DFT results

Ag<sub>2</sub>ZrCl<sub>6</sub> in R-3 was studied in LDA, where its conventional cell volume (hexagonal axes, 27 atoms) equals 605.1 Å³.
Ba<sub>2</sub>AlBiO<sub>6</sub> in Fm-3m was studied in rMS-RPBEl, where its conventional cell volume equals 555.6 Å³ and its number of atoms in the cell equals 40.
SiP in R-3m was studied in rev-vdW-DF2, where its conventional cell volume (hexagonal axes, Z = 6) equals 243.8 Å³.
Within optB88-vdW, LaIr<sub>3</sub>Si<sub>2</sub> in P6/mmm is found to have a conventional cell volume of 103.5 Å³, a number of formula units Z of 1 and a volume per atom of 17.25 Å³.
Within PET-OMAD-S (machine-learned potential), wurtzite InSb in P6<sub>3</sub>mc is found to have a conventional cell volume (Z = 2) of 138.4 Å³.
tetragonal perovskite PbTiO<sub>3</sub> was studied in LDA, where its conventional cell volume (Z = 1) equals 60.61 Å³ and its volume per atom equals 12.12 Å³.
TlBa<sub>2</sub>YS<sub>5</sub> in Cmc2<sub>1</sub> was studied in r2SCAN+rVV10, where its conventional cell volume (Z = 4) equals 958.0 Å³ and its volume per atom equals 26.61 Å³.
V<sub>7</sub>Co<sub>6</sub> in R-3m was studied in MACE-MPA-0 (machine-learned potential), where its conventional cell volume (hexagonal axes) equals 464.6 Å³ and its number of atoms in the cell equals 39.
Within MACE-MPA-0 (machine-learned potential), MgS in P6<sub>3</sub>mc is found to have a conventional cell volume (16 atoms) of 371.6 Å³.
Within BEEF-vdW, Eu<sub>2</sub>TeF<sub>2</sub> in I4/mmm is found to have a conventional cell volume of 235.1 Å³, a number of formula units Z of 2 and a volume per atom of 23.51 Å³.
Within HSE12, CoLi<sub>7</sub> in Fm-3m (remark: not the ground state; doubtful) is found to have a conventional cell volume (32 atoms) of 581.8 Å³.
Within r2SCAN+rVV10+SOC, RuRh4 in C2/m is found to have a conventional cell volume (Z = 2) of 135.6 Å³.